At the G0W0+BSE level, MgSe [P42/mnm] shows a BSE refractive index at 589 nm of 2.166. Experiment gives MgSe (rock salt, Fm-3m) a refractive index of 2.44 (at 589 nm).